C14H24Br3CoN4 (P-1) | r2SCAN+rVV10 | energy above hull: 146 meV/atom | cohesive energy: 4.37 eV/atom | density: 2.11 g/cm³
CuF6NiRh (P42nm) | r2SCAN+U | energy above hull: 100 meV/atom | density: 5.30 g/cm³